[DFT-HSE06] monoclinic GaIn2SbP2 (space group C2/m, #12): unit cell volume (Z = 2) = 258.6 Å³